compound & space group & theory & result \\
\hline
Ge2Y2Te5 & P-3m1 & rVV10 & volume of the conventional unit cell (9 atoms) 289.8 Å³; volume per atom 32.20 Å³ \\
Au$_{4}$TeSe$_{5}$ & #87 & HSE06 & volume of the conventional unit cell 424.1 Å³; number of formula units Z 2 \\